First-principles data

HfMoGe [Pnma]
functional: SevenNet-0 (machine-learned potential)
lowest optical phonon at the zone centre (negative if imaginary): 59.38 cm⁻¹

Mg4ZnS3Se2 [R3m], +1% biaxial strain in the (0001) plane, other dimensions held
functional: DFT-r2SCAN
lowest optical phonon at the zone centre (negative if imaginary): 38.67 cm⁻¹
mean electronic relative permittivity: 4.318
long-wavelength refractive index (mean over directions): 2.078
birefringence (extraordinary less ordinary index): -0.047